First-principles data

tetragonal Fr3Mg2H7 (I4/mmm) by r2SCAN shifted to the HSE06 gap => refractive index at long wavelengths 1.93, electronic permittivity 3.72, refractive index at 589 nm 1.99, birefringence at long wavelengths 0.013, birefringence at 589 nm 0.016, Abbe number 20